formula & space group & functional & remark & electronic thermal conductivity κ_e at 300 K estimated using the Wiedemann-Franz law [W m⁻¹ K⁻¹] & Pugh's ratio B/G & longitudinal sound velocity v_L [km/s] & transverse sound velocity [km/s] & v_m [km/s] & Debye characteristic temperature [K] & minimum phonon thermal conductivity [W m⁻¹ K⁻¹] \\
\hline
scandium digermanide & Cmcm & DFT-r2SCAN & metallic, and in good metals electrons carry most of the heat & 38 & 1.43 & 5.38 & 3.24 & 3.58 & 404 & 0.95 \\